{"formula": "Ag2Zr(BO3)2", "sg": "C2/m", "xc": "DFT-r2SCAN", "electric field gradient Vzz at Ag [×10²¹ V/m²]": 4.50, "η of the EFG at Ag": 0.41, "electric field gradient Vzz at Zr [×10²¹ V/m²]": -3.20, "η of the EFG at Zr": 0.01, "Zr quadrupolar coupling magnitude [MHz]": 13.6, "Zr NQR frequency ν_NQR (highest line) [MHz]": 4.09}
{"formula": "W3NbC4", "sg": "P-6m2, No. 187", "xc": "revTPSS", "density of electronic states g(E) within roughly 0.2 eV on either side of the Fermi level [states/eV per atom]": 0.316}
{"formula": "Ho3RuC4", "sg": "Immm", "xc": "DFT-r2SCAN", "shear modulus [GPa]": 94, "Young's modulus [GPa]": 237}
{"formula": "YMg4Pd2", "sg": "P42/mnm", "xc": "DFT-r2SCAN", "unscreened Drude plasma frequency ħω_p [eV]": 4.69, "smallest principal Drude plasma energy ħω_p [eV]": 4.23, "lowest plasmon energy [eV]": 11.09, "−ε′/ε″ (633 nm)": 0.87, "total solar absorptance of an opaque surface [%]": 29, "visible light transmittance of a 10 nm film [%]": 32}
{"formula": "CrB-type NbB", "case": "(010) biaxial strain, ε∥ = +4.5%, ε⊥ = 0", "xc": "DFT-r2SCAN", "remark": "without LO-TO splitting", "maximum zone-center phonon frequency (no LO-TO splitting) [cm⁻¹]": 505}
{"formula": "RbK2NpO5", "sg": "Immm", "xc": "DFT-r2SCAN", "distance to the convex hull [meV/atom]": 0.0, "atomization energy per atom [eV atom⁻¹]": 4.75, "calculated density [g/cm3]": 4.76, "formation energy with SOC [eV atom⁻¹]": -2.459}
{"formula": "LiZn10GaGe8Se16S12", "sg": "C2, No. 5", "xc": "r²SCAN+rVV10", "calculated density [g/cm3]": 4.42, "E_hull (compound itself excluded from the hull) [meV/atom]": 49, "atomization energy per atom [eV atom⁻¹]": 3.40}
{"formula": "InGa6As5Sb2", "sg": "Imm2", "xc": "PET-MAD-S 1.6 (machine-learned potential)", "θD^el [K]": 283.6}
{"formula": "In0.9375Al0.0625As–In0.25Al0.75Sb heterointerface, (001) orientation, at the in-plane lattice constant of GaSb", "xc": "HSE06 with spin–orbit coupling", "CBM of In0.25Al0.75Sb relative to In0.9375Al0.0625As [eV]": 1.308, "VBM of In0.9375Al0.0625As relative to In0.25Al0.75Sb [eV]": -0.405, "calculated bandgap of In0.9375Al0.0625As [eV]": 0.359, "calculated bandgap of In0.25Al0.75Sb [eV]": 1.262}
{"formula": "melt-quenched amorphous Hf-Sr-O (cation ratio Hf:Sr = 53:47)", "xc": "r²SCAN+rVV10", "remark": "a learned potential made the glass; this method failed its lab check; its conductivities tend to be low", "Allen–Feldman thermal conductivity κAF at 300 K [W/(m·K)]": 0.659, "coefficient of thermal diffusivity at 300 K [mm²/s]": 0.304}
{"formula": "GaTe", "sg": "P-6m2, No. 187", "xc": "DFT-HSE06", "calculated band gap of the monolayer [eV]": 2.25}
{"formula": "Li3Ag4Zn2", "sg": "P-3m1", "xc": "DFT-r2SCAN", "average Bader volume of Li [Å3]": 3.5, "average Bader volume of Ag [Å3]": 23.5, "average Bader volume of Zn [Å3]": 16.8}
{"formula": "melt-quenched amorphous germanium-antimony-sulfur (8 at.% Ge, 26 at.% Sb and 66 at.% S)", "xc": "r²SCAN+rVV10", "remark": "a learned potential made the glass; this method failed its lab check; its conductivities tend to be low", "Allen–Feldman thermal conductivity κAF at 300 K [W/(m·K)]": 0.181, "coefficient of thermal diffusivity at 300 K [mm²/s]": 0.132}
{"formula": "Co2Ni3Al3", "sg": "P4/mmm, No. 123", "xc": "DFT-PBEsol", "calculated density [g/cm3]": 6.921, "average nearest-neighbor distance ⟨dNN⟩ [Å]": 2.421, "lattice parameter a [Å]": 2.806, "unit cell dimension c [Å]": 11.42, "mean distance d_avg of the 14 nearest atoms from the Ni site [Å]": 2.611}
{"formula": "BaB2S3O13", "sg": "Pnma, No. 62", "xc": "DFT-r2SCAN", "electric field gradient Vzz at Ba [×10²¹ V/m²]": -1.71, "η of the EFG at Ba": 0.67, "Ba quadrupolar coupling magnitude [MHz]": 9.79, "Ba NQR frequency ν_NQR (highest line) [MHz]": 5.25, "electric field gradient Vzz at B [×10²¹ V/m²]": -0.73, "η of the EFG at B": 0.32}
{"formula": "Ti3Rh5", "sg": "Pbam", "case": "at 300 K", "xc": "DFT-r2SCAN", "cubic-to-harmonic force ratio in percent at classical thermal displacements": 14, "four-phonon scattering as a percentage of all scattering of heat-carrying phonons": 6, "Wigner coherence term as a percentage of total κL": 6}
{"formula": "Nb4V2Si5", "sg": "Ibam, No. 72", "xc": "DFT-r2SCAN", "g(EF) [per eV per atom]": 0.56}
{"formula": "GeSiP2", "sg": "R3m", "xc": "DFT-r2SCAN", "magnetic moment per atom [Bohr magnetons per atom]": 0.00}
{"formula": "Y2Si2O7", "sg": "Fd-3m", "xc": "DFT-r2SCAN", "calculated smallest valence-to-conduction band gap at the same k-point [eV]": 5.650}
{"formula": "InAs0.3125Sb0.6875–In0.625Al0.3125Ga0.0625Sb heterointerface, (001) orientation, at the in-plane lattice constant of InAs0.3125Sb0.6875", "xc": "HSE06 with spin–orbit coupling", "remark": "a layer has next to no gap", "CBM of In0.625Al0.3125Ga0.0625Sb relative to InAs0.3125Sb0.6875 [eV]": 0.662, "VBM of InAs0.3125Sb0.6875 relative to In0.625Al0.3125Ga0.0625Sb [eV]": 0.025, "calculated bandgap of InAs0.3125Sb0.6875 [eV]": -0.062, "calculated bandgap of In0.625Al0.3125Ga0.0625Sb [eV]": 0.625}
{"formula": "Li3NbO4", "sg": "Pmn21, No. 31", "xc": "DFT-r2SCAN", "Psp [μC/cm²]": 78.8, "upper-bound estimate of the polarization reversal barrier Eb [meV/atom]": 15.7, "upper bound to the double-well depth of the polar distortion [meV/atom]": -12.8, "upper bound on the ideal switching field [MV/cm]": 5.9, "total-energy difference E(nonpolar reference) − E(polar) [meV/atom]": -12.8}
{"formula": "GaBiO4", "sg": "Cmmm, No. 65", "xc": "DFT (LDA)", "average volume per atom [Å3/atom]": 11.5}
{"formula": "ErMo6S8", "sg": "R-3, No. 148", "xc": "DFT-r2SCAN", "wavelength of the dip in R(λ) [nm]": 460, "dip reflectance [%]": 39}
{"formula": "Y3SiS2", "sg": "Immm, No. 71", "case": "(1 0 3) face, Y3SiS2 termination above Y3SiS2", "xc": "DFT-r2SCAN", "work function Φ [eV]": 2.98}